First-principles data

| compound | space group | case | method | remark | result |
|---|---|---|---|---|---|
| Zr5Ag | #123 | - | r²SCAN | - | enthalpy of formation 0.0 eV per atom |
| V2SiO4 | Fd-3m | - | spin-polarised G0W0 from HSE06 (with PBEsol+U's spin-orbit coupling added) | - | conduction band edge spin splitting (HSE06+G0W0 with SOC) 0.00 eV; HSE06+G0W0 band gap with spin-orbit coupling 3.55 eV; energy of the lowest unoccupied d state above the CBM (G0W0 on HSE06, with SOC) 0.00 eV |
| alpha-ThSi2-type LaSi2 | #141 | - | r²SCAN | - | CIELAB lightness 77; CIELAB a* 1; CIE b* 6; metric chroma C*_ab 6 |
| SrCaRuO4 | #107 | - | r²SCAN | - | plasma frequency 2.50 eV; Fermi velocity v_F (rms) 3.73 ×10⁵ m/s; ρλ 31.9 ×10⁻¹⁶ Ω m²; minimum plasma frequency 0.64 eV; maximum plasma frequency 3.03 eV; resistivity × MFP along the best axis 22.1 ×10⁻¹⁶ Ω m² |
| Cu2HgO4 | #88 | self-localized electron | r²SCAN | no self-trapped carrier was found | energy gain of the trapped state over the delocalized state 0.00 eV |
| La4Bi2S9 | #62 | F replacing S (FS), Wyckoff position 4c at (0.5, 0.25, 0.61), growth conditions giving the defect its lowest formation energy | r²SCAN+rVV10 with HSE06 band edges | - | charge-state +1 formation energy (E_F at the VB maximum) -0.09 eV; charge-state 0 formation energy (E_F at the VB maximum) 1.41 eV; charge-state -1 formation energy (E_F at the VB maximum) 2.51 eV |
| YHfPt | #62 | - | r²SCAN | - | electric field gradient V_zz at Y -2.81 ×10²¹ V/m²; asymmetry parameter η of the Y EFG tensor 0.43; electric field gradient V_zz at Hf 11.7 ×10²¹ V/m²; magnitude of C_Q(Hf) 954 MHz; highest pure quadrupole resonance frequency of hafnium 204 MHz |
| Cr3MnNi12 | #123 | - | r²SCAN | - | plasma frequency 3.44 eV; Fermi velocity v_F (rms) 2.19 ×10⁵ m/s; ρλ 10.9 ×10⁻¹⁶ Ω m²; minimum plasma frequency 2.87 eV; maximum plasma frequency 3.69 eV; resistivity × MFP along the best axis 9.48 ×10⁻¹⁶ Ω m² |
| RbAgMoCl6 | P312 | - | r²SCAN+U+rVV10 | - | energy above the convex hull 78 meV atom⁻¹; mass per unit volume 3.07 g cm⁻³ |
| FeCo5Ga4 | R-3m | - | r²SCAN | - | K_0 189 GPa |
| LiUI4Cl2 | C2 | - | r²SCAN+rVV10 shifted to the HSE06 gap | - | calculated energy difference ΔE (absorption onset minus band gap) 0.02 eV; lowest photon energy with direct absorption coefficient α_dir ≥ 10 μm⁻¹ 2.27 eV; direct-transition absorption coefficient α(589 nm) 3.0 per μm; limiting efficiency of a 0.5-micrometre-thick solar cell based on the direct absorption spectrum 26.9 % |
| GaAlSe3 | - | two-dimensional crystal | r²SCAN+D3(BJ)-ATM | - | EA 3.9 eV |
| TaI2Cl3 | P-1 | W on Ta's site | r²SCAN+rVV10 with HSE06 band edges | - | (+/0) CTL above the VBM 0.76 eV; (+/0) CTL below the CBM 1.68 eV; (0/−) CTL above the VBM 2.04 eV; (0/−) CTL below the CBM 0.40 eV |
| Ibam SiSe2(110) on Pna21 CdP2(100), fit 2 | - | - | r²SCAN+rVV10 with HSE06 band edges | - | barrier height for holes going from SiSe2 to CdP2 -1.54 eV; barrier height for electrons going from CdP2 to SiSe2 -1.00 eV |
| BaMnO2I | #63 | - | r²SCAN+U+rVV10 | - | energy above the convex hull 1 meV atom⁻¹; mass per unit volume 4.93 g cm⁻³; spin-orbit-corrected formation energy per atom -2.310 eV per atom |
| tetragonal perovskite CaMnO3 | - | - | r²SCAN+U shifted to the HSE06 gap | - | n_⊥c (λ = 589 nm) 3.01; refractive index n in the crystallographic c direction at λ = 589 nm 2.88 |